## V3PdN (space group Pm-3m)
r²SCAN results
net magnetization: 0.00 μB per atom

## Pt6AuB3 (space group P1)
r²SCAN results
bare intraband plasma frequency ħω_p: 3.60 eV
minimum principal-axis bare plasma energy ħω_p,min: 3.46 eV
position of the lowest plasmon resonance: 21.43 eV
Q_LSP (−ε′/ε″) at 633 nm: 0.06
total solar absorptance of an opaque surface: 40 %
T_lum (film thickness 10 nm): 24 %

## SrPbSeO6 (space group P312)
GGA-PBEsol results
lowest optical phonon frequency at Γ (imaginary shown as negative): 77.60 cm⁻¹
average high-frequency dielectric constant: 4.197
polarization-averaged long-wavelength refractive index: 2.049
birefringence (ne − no): -0.350

## Y7Ir2Bi2 (space group Imm2)
r²SCAN results
plasma frequency: 1.47 eV
√⟨v_F²⟩: 2.22 ×10⁵ m/s
product of resistivity and mean free path: 54.9 ×10⁻¹⁶ Ω m²
minimum plasma frequency: 1.08 eV
Drude plasma energy (maximum over directions): 1.72 eV
resistivity × MFP along the best axis: 43.1 ×10⁻¹⁶ Ω m²